Within r2SCAN + spin-orbit coupling, NbCo2Rh in P4/mmm is found to have a magnetic anisotropy constant of 0.57 MJ/m³, a magnetic anisotropy energy of 0.092 meV per magnetic atom, a magnetic anisotropy field of 3.6 T, a magnetic hardness parameter of 2.10, a bound on the energy product of 32 kJ/m³ and a spin magnetisation of 0.40 T. Within r2SCAN + spin-orbit coupling, MoCo2Rh in Amm2 is found to have a magnetic anisotropy constant of 0.97 MJ/m³ and a magnetic anisotropy energy of 0.15 meV per magnetic atom.